First-principles data

La2NiN2 (I4/mmm) / DFT-r2SCAN / unit-cell volume 170.3 Å³ / number of atoms in the cell 10
WSi3 (Pmma) / DFT-r2SCAN / unit-cell volume (Z = 20) 1247 Å³
K2Ba3Sr2Ca (R3m) / DFT-PBE / unit-cell volume (hexagonal axes) 1448 Å³ / number of formula units Z 3
Ta2NiRh5 (Pbam) / DFT-r2SCAN / unit-cell volume (Z = 2) 225.0 Å³ / volume per atom 14.06 Å³
CdZn3O4 (P3m1) / DFT-PBE / unit-cell volume 107.2 Å³ / number of atoms in the cell 8
cuprite Cu2O / MACE-MPA-0 (machine-learned potential) / unit-cell volume 79.05 Å³ / number of formula units Z 2
V5Sn (Cmmm) / DFT-PBEsol / unit-cell volume 169.6 Å³ / number of formula units Z 2
K2YO6I (Fm-3m) / MACE-MPA-0 (machine-learned potential) / unit-cell volume 584.2 Å³ / number of atoms in the cell 40